DFT results

* La<sub>2</sub>CdO<sub>2</sub> (lanthanum cadmium oxide) [I4/mmm, no. 139]: vdW-DF3-opt1 volume of the conventional unit cell (Z = 2) 222.2 Å³, volume per atom 22.22 Å³
* ZnGa<sub>2</sub>S<sub>4</sub> (zinc gallium sulfide) [Aem2, no. 39]: PBE+D4 volume of the conventional unit cell 572.3 Å³, number of formula units Z 4, volume per atom 20.44 Å³
* β-PdCu: r2SCAN+SOC volume of the conventional unit cell (Z = 1) 26.46 Å³, volume per atom 13.23 Å³
* LaY<sub>2</sub>RhPd<sub>2</sub>Al<sub>3</sub> [Amm2, no. 38]: PBEsol volume of the conventional unit cell (18 atoms) 356.3 Å³
* TaNb3N4 [C2/c]: PBEsol volume of the conventional unit cell 333.9 Å³, number of formula units Z 4
* Pt-Au-Zn compound PtAu<sub>3</sub>Zn<sub>8</sub> [Fmmm, no. 69]: r²SCAN volume of the conventional unit cell (48 atoms) 826.1 Å³
* Ti<sub>2</sub>N<sub>2</sub>O [C2/m, no. 12]: r2SCAN+rVV10 volume of the conventional unit cell (20 atoms) 216.0 Å³
* AgAl5Te8 [P-42m]: r2SCAN+rVV10 volume of the conventional unit cell (Z = 1) 435.3 Å³
* Ti2Ge3As [Amm2]: r²SCAN volume of the conventional unit cell (12 atoms) 197.4 Å³
* ordered LiTa<sub>0.5</sub>Nb<sub>0.5</sub>O<sub>3</sub> [R3, no. 146]: r²SCAN volume of the conventional unit cell (hexagonal axes, 30 atoms) 316.2 Å³
* YAlN<sub>2</sub> (yttrium aluminum nitride) [P3m1, no. 156]: r2SCAN+rVV10 volume of the conventional unit cell (4 atoms) 51.96 Å³, volume per atom 12.99 Å³
* Na2ZnTiS4 [I-4]: r²SCAN volume of the conventional unit cell 381.6 Å³, number of formula units Z 2
* IrPdSi<sub>2</sub> (iridium palladium silicide) [Pmc2<sub>1</sub>, no. 26]: LDA volume of the conventional unit cell (Z = 2) 113.6 Å³
* Ba4FeCuO6 [C2/m]: r2SCAN+rVV10 volume of the conventional unit cell 414.1 Å³, number of formula units Z 2, volume per atom 17.25 Å³
* KLi3Br4 [I-42m]: r²SCAN volume of the conventional unit cell 432.0 Å³, number of formula units Z 2
* Sr<sub>3</sub>Ca<sub>2</sub>Au<sub>2</sub>O<sub>8</sub> (strontium calcium gold oxide) [Fmmm, no. 69]: r²SCAN volume of the conventional unit cell 856.8 Å³, number of formula units Z 4, volume per atom 14.28 Å³
* SnNbS<sub>2</sub>Se<sub>2</sub> [P3m1, no. 156]: PBE+D3(BJ) volume of the conventional unit cell (Z = 1) 127.2 Å³, volume per atom 21.20 Å³
* Ga<sub>2</sub>GeTe [I-42d, no. 122]: r2SCAN+rVV10 volume of the conventional unit cell 419.2 Å³, number of atoms in the cell 16
* C8H5NiS5 [P21]: r2SCAN+rVV10 volume of the conventional unit cell 521.0 Å³, number of atoms in the cell 38
* Na11BiSn4O16 [P2]: r2SCAN+rVV10 volume of the conventional unit cell (32 atoms) 388.2 Å³
* KCl<sub>3</sub> (potassium chloride) [Pnma, no. 62]: r2SCAN+rVV10 volume of the conventional unit cell (16 atoms) 422.7 Å³
* Mg3CuGa2Al3 [P-62m]: vdW-DF3-opt1 volume of the conventional unit cell (9 atoms) 155.0 Å³
* AgTe (silver telluride) [F-43m, no. 216]: PBE volume of the conventional unit cell 253.6 Å³, number of formula units Z 4
* Ta<sub>2</sub>Ge (tantalum germanide) [I4/mcm, no. 140]: LDA volume of the conventional unit cell (12 atoms) 194.0 Å³